According to r²SCAN+rVV10 shifted to the HSE06 gap, BiAlSeCl4 in I-4, tetragonal has a static refractive index n(0) of 2.11, an ε_inf of 4.44, a refractive index n (λ = 589 nm) of 2.21, a double refraction at long wavelengths of 0.017, a Δn at 589 nm of 0.021 and an Abbe number of 15.
At the r²SCAN shifted to the HSE06 gap level, MnGe4Se5 in I4, tetragonal shows a static refractive index n(0) of 4.57, an ε_inf of 20.9, a refractive index n (λ = 589 nm) of 5.31, a double refraction at long wavelengths of 0.700, a Δn at 589 nm of 0.651 and a lowest photon energy with direct absorption coefficient α_dir ≥ 1 μm⁻¹ of 1.20 eV.
At the r²SCAN+rVV10 shifted to the HSE06 gap level, Ag2SiTe3 in Cc shows a static refractive index n(0) of 3.18, an ε_inf of 10.1, a refractive index n (λ = 589 nm) of 3.44, a double refraction at long wavelengths of 0.163, a Δn at 589 nm of 0.262 and a lowest photon energy with direct absorption coefficient α_dir ≥ 1 μm⁻¹ of 1.23 eV.
At the r²SCAN shifted to the HSE06 gap level, LiCoTiSe3 in P21/m shows a static refractive index n(0) of 3.48, an ε_inf of 12.1, a refractive index n (λ = 589 nm) of 3.37, a double refraction at long wavelengths of 1.137, a Δn at 589 nm of 0.812 and a lowest photon energy with direct absorption coefficient α_dir ≥ 1 μm⁻¹ of 0.85 eV.
According to r²SCAN+U shifted to the HSE06 gap, NiZr4(PO4)6 in Pc has a static refractive index n(0) of 1.68, an ε_inf of 2.81, a refractive index n (λ = 589 nm) of 1.70, a double refraction at long wavelengths of 0.011, a Δn at 589 nm of 0.011 and an Abbe number of 47.
According to r²SCAN+rVV10 shifted to the HSE06 gap, Ba3LaLuS6 in R-3c, rhombohedral has a static refractive index n(0) of 2.29, an ε_inf of 5.27, a refractive index n (λ = 589 nm) of 2.42, a double refraction at long wavelengths of 0.092, a Δn at 589 nm of 0.126 and an Abbe number of 13.
According to r²SCAN shifted to the HSE06 gap, Li4SmDy3S8 in R-3m, rhombohedral has a static refractive index n(0) of 2.34, an ε_inf of 5.46, a refractive index n (λ = 589 nm) of 2.46, a double refraction at long wavelengths of 0.099, a Δn at 589 nm of 0.121 and an Abbe number of 14.
According to r²SCAN shifted to the HSE06 gap+SOC, LiH2SeI in Pmma, orthorhombic has a static refractive index n(0) of 1.95, an ε_inf of 3.78, a refractive index n (λ = 589 nm) of 2.01, a double refraction at long wavelengths of 0.242, a Δn at 589 nm of 0.283 and an Abbe number of 22.